Task: estimate the r²SCAN+U result for Fr₂NaCoF₆ (C2/m, #12).
Answer: magnitude of the spin contribution to the cobalt magnetic moment in the presence of SOC 3.15 μ_B